First-principles data

At the r²SCAN on a learned potential's paths level, S vacancy (V_{S}) diffusion in orthorhombic InS in Pnnm (ion charge: -2, path: the easiest that leads in all three directions) shows a migration energy for three-dimensional diffusion of 1.29 eV.